rhombohedral Al2O3(11-23) covered by cubic PrN(100) | r2SCAN+rVV10 | work of separation W_sep 2.17 J/m² | minimum interfacial distance 1.83 Å | interfacial dipole energy -0.788 eV
M'-GdTaO4(001) covered by monoclinic LaTaO4(001) | r2SCAN+rVV10 | work of separation W_sep 1.28 J/m² | minimum interfacial distance 2.09 Å | interfacial dipole energy -1.07 eV
P63/mmc PdTe(10-10) on C2/m Ga2O3(100) | r2SCAN+rVV10 (remark: this method failed a lab check: work of separation) | work of separation W_sep 0.320 J/m²
R-3m CaCN2(11-20) on F-43m InP(110) | r2SCAN+rVV10 | work of separation W_sep 0.82 J/m² | minimum interfacial distance 2.34 Å | interfacial dipole energy -1.58 eV
hexagonal AcBr3(10-11) covered by orthorhombic CrB(010) | r2SCAN+rVV10 (remark: this method failed a lab check: work of separation) | work of separation W_sep 0.83 J/m²
Fm-3m Cu(111) on Fm-3m ScB12(111) | r2SCAN+rVV10 | work of separation W_sep 4.08 J/m² | minimum interfacial distance 2.09 Å | contact potential difference -1.11 eV
rhombohedral AgInO2(01-12) covered by tetragonal HgCdTe2(001) [zincblende (100)] | r2SCAN+rVV10 | work of separation W_sep 0.561 J/m² | minimum interfacial distance 2.41 Å | interfacial dipole energy -0.172 eV
trigonal Pd3P2S8(0001) covered by α-Mg3Sb2(0001) | r2SCAN+rVV10 | work of separation W_sep 0.209 J/m² | minimum interfacial distance 2.57 Å | interfacial dipole energy -1.36 eV
Im-3m Na(110) on Pmn21 WTe2(001) | r2SCAN+rVV10 | work of separation W_sep 0.733 J/m² | minimum interfacial distance 3.06 Å | contact potential difference -1.79 eV
cubic TiN(100) covered by orthorhombic V3B4(110), fit 2 | r2SCAN+rVV10 | work of separation W_sep 3.65 J/m² | minimum interfacial distance 2.04 Å | contact potential difference 1.95 eV
cation-ordered rock-salt Li3NbO4(100) covered by rock-salt MgO(100) | r2SCAN+rVV10 | work of separation W_sep 2.04 J/m² | minimum interfacial distance 2.01 Å | interfacial dipole energy -0.31 eV
TiO2(110) [P4_2/mnm] covered by cubic CdS(110) | r2SCAN+rVV10 | work of separation W_sep 0.306 J/m² | minimum interfacial distance 2.45 Å | interfacial dipole energy 0.555 eV
cubic Ag3PO4(110) covered by orthorhombic Ag2SeO4(011) | r2SCAN+rVV10 | work of separation W_sep 0.862 J/m² | minimum interfacial distance 2.17 Å | interfacial dipole energy 0.574 eV
P21/c Sr2B2O5(001) on P-4m2 CdZnTe2(100) [zincblende (110)] | r2SCAN+rVV10 | work of separation W_sep 0.42 J/m² | minimum interfacial distance 2.29 Å | interfacial dipole energy -1.22 eV
cubic MnO(100) covered by fcc Pb(111) | r2SCAN+rVV10 (remark: this method failed a lab check: work of separation) | work of separation W_sep 0.714 J/m²
F-43m ScAuSn(100) on R-3m CuAlO2(01-12) | r2SCAN+rVV10 | work of separation W_sep 1.11 J/m² | minimum interfacial distance 2.05 Å | interfacial dipole energy 0.29 eV
cubic TaIr3(100) covered by fcc Co(100) | r2SCAN+rVV10 | work of separation W_sep 5.00 J/m² | minimum interfacial distance 2.42 Å | contact potential difference -0.65 eV
tetragonal YPO4(110) covered by orthorhombic AlGaN2(010) [wurtzite (10-10)] | r2SCAN+rVV10 | work of separation W_sep 0.88 J/m² | minimum interfacial distance 1.97 Å | interfacial dipole energy 0.03 eV
Cmcm HfSi2(010) on Pm-3m TmAu(110) | r2SCAN+rVV10 | work of separation W_sep 3.00 J/m² | minimum interfacial distance 2.62 Å | contact potential difference 1.73 eV
Sn(100) on LaScO3(100) (orthorhombic perovskite structure) | r2SCAN+rVV10 (remark: this method failed a lab check: a work of adhesion's change between two substrates) | work of separation W_sep 0.86 J/m² | adhesion energy W_ad (capped at twice the metal's surface energy) 0.86 J/m² | contact angle 63 °
orthorhombic Ag2SiO3(001) covered by hexagonal CdS(11-20) | r2SCAN+rVV10 | work of separation W_sep 1.18 J/m² | minimum interfacial distance 2.18 Å | interfacial dipole energy 0.514 eV
orthorhombic W2C(010) covered by rhombohedral Bi(0001) | r2SCAN+rVV10 | work of separation W_sep 2.07 J/m² | minimum interfacial distance 2.52 Å | contact potential difference -0.48 eV
Fm-3m Xe(110) on I-42d CuGaS2(110) | r2SCAN+rVV10 | work of separation W_sep 0.115 J/m² | minimum interfacial distance 3.77 Å | interfacial dipole energy -0.0871 eV
I4/mcm Hf2Si(001) on P4/mmm Sr2Nb5O9(001) | r2SCAN+rVV10 | work of separation W_sep 2.88 J/m² | minimum interfacial distance 2.17 Å | contact potential difference 1.39 eV